1. CdAlSbTe (11-20) surface in R3m: the study of adsorption in HSE06+D4 (starting from r2SCAN+rVV10's structures) HSE06+D4 adsorption energy of hydrogen 0.36 eV